Computed values

Compound  Symmetry  Method  Result
Sc<sub>2</sub>TiRh<sub>5</sub>B<sub>2</sub>  P4/mbm, No. 127  r2SCAN  imaginary part of the dielectric constant due to interband transitions at 0.5 eV 50; imaginary part of the dielectric constant due to interband transitions at 0.75 eV 50; imaginary part of the dielectric constant due to interband transitions at 1 eV 30; imaginary part of the dielectric constant due to interband transitions at 1.25 eV 21; imaginary part of the dielectric constant due to interband transitions at 1.5 eV 18; imaginary part of the dielectric constant due to interband transitions at 2 eV 17
Sr<sub>2</sub>AuGa<sub>7</sub>  P-4m2, No. 115  r2SCAN  imaginary part of the dielectric constant due to interband transitions at 3 eV 17; imaginary part of the dielectric constant due to interband transitions at 5 eV 5.5